Simulation summary

ScRh3B (space group Pmm2) / DFT (r2SCAN) (remark: the magnetic order is undecided) / net moment: 0.4 μB/formula unit
Ag2CuTiO4 (space group P2/m) / r2SCAN+U / magnetic moment: 0.00 μB per formula unit
VCrPt6 (space group P4/mmm) / r2SCAN+SOC / net magnetic moment per formula unit: 4.21 μB
TaTeS (space group P2_1/m) / r2SCAN+D4 / net magnetic moment: 0.00 μB/formula unit
Pb3Te2Br2 (space group R-3m) / optB86b-vdW / magnetic moment: 0.00 μB per formula unit
NiHf2Te4 (space group Cm) / r2SCAN+rVV10 / magnetic moment per formula unit: 0.00 μB
LiZrSb (space group P4/nmm) / r2SCAN+D4 / net magnetic moment: 0.00 μB/formula unit
Pb3Mg3(TeO6)(PO4)2 (space group P321) / r2SCAN+rVV10 / total spin moment: 0.00 μB/formula unit
Ba3Ru2P4 (space group C2/m) / DFT (r2SCAN) / total magnetic moment: 0.00 μB/formula unit
LiSc2Al (space group Fm-3m) / DFT (r2SCAN) / magnetic moment: 0.00 μB per formula unit
CrRh4 (space group I4/m) / DFT (r2SCAN) / net magnetic moment: 1.73 μB/formula unit
RuMnO4 (space group Cmmm) / DFT (PBE) (remark: doubtful) / net magnetic moment per formula unit: 1.44 μB